First-principles data

According to r2SCAN shifted to the HSE06 gap + SOC, ZnTlNaCl₄ (No. 11) has a long-wavelength limit of the optical refractive index n∞ of 1.82, an ε_inf of 3.33, a n(589 nm) of 1.87, a double refraction at long wavelengths of 0.066, a birefringence Δn at 589 nm of 0.075 and an Abbe number of 28.
At the r2SCAN+rVV10 level, CuAuF5 (C2/c) (remark: elastically unstable) shows a C11 of 39.2 GPa, a C12 of 18.2 GPa, a C13 of 35.7 GPa, a C22 of 44.3 GPa, a C23 of 40.4 GPa and a C33 of 104 GPa.
At the r²SCAN level, Ga₅Au₃Sr₂ (No. 72) shows a volume of 21 Å³/atom.
According to r2SCAN+U, MgNi3(P2O7)2 (P21/c) has a C46 of -3.2 GPa.
According to r²SCAN, SnTiMg₂O₆ (No. 146) has a valence-band hole effective mass within the ab plane of 3.6 m₀ and a hole effective mass along the c axis of 7.6 m₀.
At the r2SCAN+U level, In2CrF6 (P-1) shows a Cr quadrupolar coupling constant CQ (absolute value) of 13.4 MHz and a frequency of the uppermost Cr NQR line of 7.04 MHz.
According to r2SCAN+rVV10, BiSnIn (No. 160) has a C11 of 50.6 GPa, a C12 of 25.7 GPa, a C13 of 22.7 GPa, a C33 of 53.4 GPa, a C44 of 18.5 GPa and a C14 of 4.8 GPa.
At the rVV10 level, TiSnSe₂Te₂ (No. 156) shows an E_form of -0.5 eV per atom.
At the r2SCAN+rVV10 level, Na3Y3NpTe8 (R-3m) shows a Vzz(Na) of -0.046 ×10²¹ V/m², a (Vxx − Vyy)/Vzz at the Na site of 0.15, a Na quadrupolar coupling constant CQ (absolute value) of 0.116 MHz, a frequency of the uppermost Na NQR line of 0.058 MHz, a Vzz(Y) of 0.33 ×10²¹ V/m² and a (Vxx − Vyy)/Vzz at the Y site of 0.15.
According to PET-MAD-S 1.6+D3(BJ) (machine-learned potential), Bi₂Se₂ICl (No. 156) has a volume of 32 Å³/atom.
According to r²SCAN, Zn₃CaO₄ (No. 8) (remark: signs depend on the cell's orientation) has a piezoelectric strain tensor component d11 of -6.1 pC/N, a piezoelectric strain tensor component d12 of 5.0 pC/N, a piezoelectric strain tensor component d13 of 1.3 pC/N, a piezoelectric strain tensor component d15 of -51.8 pC/N, a piezoelectric strain tensor component d24 of 22.1 pC/N and a piezoelectric strain tensor component d26 of 15.0 pC/N.
According to r2SCAN+rVV10, Cu4O3 (I41/amd) has an E_form of -0.7 eV per atom.
At the r2SCAN with HSE06 band edges level, an O vacancy defect in TiZr₃Pb₄O₁₂ (No. 107) (8d (0.24, 0, 0.82), at the defect's most favourable chemical potentials) (remark: further charges may be stable; The perfect crystal gains by a distortion that a defect or a carrier set off in the larger supercell, so it is probably unstable at 0 K, and these numbers are for the undistorted form) shows a formation energy E_f of the defect with charge +2 for a Fermi level at the top of the valence band of -3.07 eV and a formation energy E_f of the defect with charge 0 for a Fermi level at the top of the valence band of 2.27 eV.
According to r²SCAN, Sc2PdAg (Fm-3m) has an E_form of -0.6 eV per atom.
According to vdW-DF-cx, the (010) face of Rh₂B (No. 62) (7.5 Å thick layer) (remark: doubtful: it includes the strain energy of another functional's geometry) has a surface energy σ of 2.5 J/m^2.
According to r²SCAN, Pd₄CaSr₂Sb₃ (No. 115) has an imaginary dielectric function ε2 (interband only) at 0.5 eV of 42, an imaginary dielectric function ε2 (interband only) at 0.75 eV of 23, an imaginary dielectric function ε2 (interband only) at 1 eV of 17, an imaginary dielectric function ε2 (interband only) at 1.25 eV of 17, an imaginary dielectric function ε2 (interband only) at 1.5 eV of 16 and an imaginary dielectric function ε2 (interband only) at 2 eV of 10.
According to r2SCAN+rVV10, Fe₃Ta₂Ge (No. 194) has a density ρ of 12.35 g/cc, a ΔE vs. competing phases of -47 meV atom⁻¹, an E_coh per atom of 6.18 eV per atom and an electronic density of states at the Fermi level N(EF) of 0.91 per eV per atom.
According to r²SCAN, ScAlO3 (P21/m) has an E_form of -3.6 eV per atom.
According to r²SCAN, Pd6PtAg (Fm-3m) has a ħω_p (intraband, unscreened) of 6.00 eV, a −ε1/ε2 at 633 nm of 0.91, a solar absorptance αs (opaque) of 24 %, a light transmittance τv of a 10 nm layer of 25 % and a mean imaginary part of the interband dielectric function from 800 to 2500 nm of 43.
According to r²SCAN, Sn₄Au₂Ba (No. 136) has a (Vxx − Vyy)/Vzz at the Ba site of 0.96, a Ba quadrupolar coupling constant CQ (absolute value) of 6.11 MHz, a frequency of the uppermost Ba NQR line of 3.49 MHz, a Vzz(Sn) of -9.68 ×10²¹ V/m² and a (Vxx − Vyy)/Vzz at the Sn site of 0.35.
According to MS-B86bl, Cu₂AuCd₃Mg₂ (No. 21) has a calculated band gap Eg of 0.0 eV.
According to r2SCAN+rVV10 with HSE06 band edges, a Sb vacancy defect in SbAsTeSe₂ (No. 160) (growth conditions most conducive to defect formation) has a formation energy E_f of the defect with charge +1 for a Fermi level at the top of the valence band of 1.18 eV, a formation energy E_f of the defect with charge 0 for a Fermi level at the top of the valence band of 0.55 eV, a formation energy E_f of the defect with charge -1 for a Fermi level at the top of the valence band of 0.55 eV, a formation energy E_f of the defect with charge -2 for a Fermi level at the top of the valence band of 0.55 eV and a formation energy E_f of the defect with charge -3 for a Fermi level at the top of the valence band of 0.56 eV.
At the r2SCAN+U level, CaNiCoO₉P₂ (No. 6) shows an occupation n_2p per O atom of 5.1 and an occupied O 2p band centre relative to the VBM of -3.25 eV.
At the r²SCAN level, SrRhSn5 (P4/mmm) shows a width of the photon-energy range with hyperbolic dispersion of 0.00 eV and a mean imaginary part of the interband dielectric function from 800 to 2500 nm of 54.
At the r²SCAN level, Fe₄NbTi (No. 216) shows an occupation n_3d per Ti atom of 2.8, a barycentre of the filled part of the Ti 3d band referenced to the Fermi energy of -2.10 eV, an occupation n_4d per Nb atom of 4.4, a barycentre of the filled part of the Nb 4d band referenced to the Fermi energy of -2.68 eV, an occupation n_3d per Fe atom of 6.7 and a barycentre of the filled part of the Fe 3d band referenced to the Fermi energy of -2.75 eV.
At the PBEsol level, AlCo₅ (No. 189) (-1% (0001) biaxial strain) shows an ε⊥ (normal to the (0001) plane) of 0.608 %.
At the r2SCAN+rVV10 level, C₄H₁₃NO₆P₂Zn (No. 2) shows an occupation n_2p per N atom of 4.2, an occupied N 2p band centre relative to the VBM of -7.03 eV, an occupation n_1s per H atom of 0.6, an occupied H 1s band centre relative to the VBM of -5.15 eV, an occupation n_3d per Zn atom of 9.9 and an occupied Zn 3d band centre relative to the VBM of -3.82 eV.
According to r2SCAN+U, PuNaO₂ (No. 15) has a ΔE_hull of 0.0 meV atom⁻¹ and a density ρ of 8.23 g/cc.
At the SevenNet-l3i5 (machine-learned potential) level, AuCuAg₁₂ (No. 65) (+1% [100] uniaxial strain) shows a strain energy per atom of 0.230 meV atom⁻¹ and a uniaxial stress (tension positive) of 0.426 GPa.
At the r2SCAN+U level, NpBa₂K₂O₆ (No. 12) shows a ΔE_hull of 46 meV atom⁻¹ and a density ρ of 4.88 g/cc.
According to PBEsol, HfBa₂S₂Se₂ (No. 139) (remark: without LO-TO splitting) has a highest Γ-point phonon frequency of 360 cm-1.
At the r²SCAN level, Ga₃La₁₀Ge₃ (No. 189) shows a minimum La–Ge interatomic distance of 3.09 Å and a minimum La–Ga interatomic distance of 3.16 Å.